{"formula": "AsCu4P3Sn4", "sg": "P-43m, cubic", "xc": "MACE-MPA-0 (machine-learned potential)", "volume of the conventional unit cell [Å³]": 258.0, "number of formula units Z": 1}
{"formula": "PbSTeZn", "sg": "R3m, rhombohedral", "xc": "DFT-r2SCAN", "volume of the conventional unit cell (hexagonal axes) [Å³]": 369.9, "number of atoms in the cell": 12}
{"formula": "titanium rhodium carbide Ti2RhC", "sg": "R-3m, rhombohedral", "xc": "DFT-r2SCAN", "volume of the conventional unit cell (hexagonal axes) [Å³]": 152.0, "number of formula units Z": 3}
{"formula": "AlB3N4", "sg": "P-4m2", "xc": "GFN1-xTB (tight binding)", "volume of the conventional unit cell (Z = 1) [Å³]": 57.43}